Simulation summary

| crystal | symmetry | theory | theoretical bandgap energy Eg from HISS [eV] | theoretical smallest vertical gap relative to the band gap Eg, both from HISS [eV] |
|---|---|---|---|---|
| Li2SiSe2S | Cmc21, #36 | HISS | 3.74 | 0.22 |